First-principles data

[Boltzmann equation in r2SCAN+U] WSi2O6 [C2/c] (remark: without scattering by spins): ratio of the lattice thermal conductivity in r2SCAN+U at 300 K in the best direction to that in the worst = 1.83, lattice thermal conductivity in r2SCAN+U at 300 K in the worst direction = 4.22 W/(m K), mean lattice thermal conductivity at 300 K by the Boltzmann equation in r2SCAN+U = 5.69 W/(m K)